DFT results

crystal; space group; case; functional; remark; result
Cd3HgSe2Te2; R3m; -; DFT-HSE06; -; formation energy from the elements -0.6 eV/atom
Al2GaRuSc3Ge2; Amm2; -; DFT-r2SCAN; -; "imaginary part of the interband dielectric function at 3 eV 21; imaginary part of the interband dielectric function at 5 eV 11"
Ag3LuCl6; R-3; -; r2SCAN+rVV10; -; "m_n* parallel to the (001) plane 0.36 mₑ; c-axis electron effective mass 0.38 mₑ"
AmLi7O6; R3; -; DFT-HSE06; -; calculated band gap 2.8 eV
IrCa4O6; R-3c; -; DFT-r2SCAN; -; "percent change in lattice parameter a per 1% change in volume 0.39; percentage lattice strain Δc/c at 1% volume dilatation 0.22"
TaInO4; C2/m; -; DFT-r2SCAN; -; "electron effective mass for density of states calculations 0.71 mₑ; conduction band effective density of states N_c at 300 K 1.5e+19 cm⁻³; energy difference between the first and second conduction bands 0.46 eV; effective mass (holes) 3.6 mₑ; hole DOS effective mass 6.5 mₑ; N_V (300 K) 4.1e+20 cm⁻³"
AlLiSe2; Pna2_1; conduction electrons; HSE06 + SOC; -; maximum PF/τ at 300 K with a Seebeck coefficient of at least 100 μV/K in magnitude 18 ×10¹⁰ W/(m K² s)
TiP2; I4/mcm; -; DFT-r2SCAN; -; "CIELAB lightness 76; a* value -3; CIELAB yellow-blue coordinate b* 3; CIELAB chroma 4"
Sc2TiPd3; Cmmm; -; DFT-r2SCAN; -; "ω_p 4.47 eV; rms band velocity at the Fermi level 4.38 ×10⁵ m/s; ρλ 11.8 ×10⁻¹⁶ Ω m²; lowest plasma frequency ω_p 3.18 eV; ω_p,max 5.52 eV; ρλ along the most favorable axis 8.77 ×10⁻¹⁶ Ω m²"
Ca2TiSnSi2O10; P-1; O vacancy, site 2i at 0.27 0.39 0.6; r2SCAN with HSE06 band edges; further charges may be stable; "ZPL energy for hole capture by the 0 charge state 3.24 eV; Franck–Condon shift for hole capture at charge 0 1.77 eV; ⟨ħω⟩ (h⁺ capture, initial q = 0) 45 meV; classical barrier for nonradiative hole capture in charge state 0 0.31 eV; PL peak position for radiative hole capture by the 0 charge state 1.47 eV; emission FWHM at 300 K for hole capture in charge state 0 0.79 eV"
BaPd6Ge4; P-6m2; -; DFT-r2SCAN; -; "elastic modulus c11 183 GPa; elastic modulus c12 105 GPa; elastic modulus c13 105 GPa; elastic modulus c33 160 GPa; elastic modulus c44 39.0 GPa"
Nb3Ag2AsS6; Amm2; -; DFT-r2SCAN; -; "R(450 nm) 44 %; R(550 nm) 37 %; R(633 nm) 39 %; R(650 nm) 38 %"
MgSr2P2; Cmc2_1; -; r2SCAN+rVV10 and r2SCAN; -; "α_e 0.955; polaronic binding energy of a conduction electron 34 meV; effective mass of the electron polaron 0.48 mₑ; hole Fröhlich parameter α_h 1.31; polaronic binding energy of a hole 48 meV; m* (hole polaron) 1.0 mₑ"
V2SiO5; Fddd; at 300 K; r2SCAN+U; -; "median group velocity of heat-carrying phonons along the direction of highest thermal conductivity 3.3 km s⁻¹; median relaxation time of heat-carrying phonons along the highest-κ direction 4.2 ps"
Zn4Sb2IBr; I-4; at the lattice parameters of Zn4As2IBr; DFT-r2SCAN; -; "mean nearest-neighbor separation 2.529 Å; avg. NN distance at the Sb site (4 neighbors) 2.490 Å"
Ca2YZn4Si4; Immm; -; DFT-r2SCAN; -; "Y 4d electron count per atom (filled states) 2.3; centroid of the occupied Y 4d PDOS (E_F = 0) -2.36 eV; Zn 3d electron count per atom (filled states) 9.9; centroid of the occupied Zn 3d PDOS (E_F = 0) -7.89 eV; Si 3p electron count per atom (filled states) 3.8; centroid of the occupied Si 3p PDOS (E_F = 0) -3.09 eV"